- CaAgTeBr (R-3m): r2SCAN+D3(BJ) unit cell volume (hexagonal axes, 24 atoms) 697.3 Å³